Task: estimate the DFT-r2SCAN result for a (010)-oriented surface of orthorhombic InGaP2 in Pmc2_1 (13.9 Å thick).
Answer: calculated minimum direct energy gap 1.497 eV
In the lab, bulk Ga0.5In0.5P (alloy, F-43m) shows a band gap of 1.98 eV.

Task: estimate the r2SCAN+U result for cubic Cr3B7O13I boracite (calculated at 600 K).
Answer: κ_lat 3.2 W m⁻¹ K⁻¹, κ_L (isotopically pure) 3.3 W m⁻¹ K⁻¹, lattice thermal conductivity of a polycrystal with 100 nm grains 2.9 W m⁻¹ K⁻¹, thermal diffusivity due to phonons 0.90 mm²/s, C_V per unit volume 3.58 MJ/(m³ K) and heat-capacity-weighted anharmonic linewidth-to-frequency ratio in percent 6.9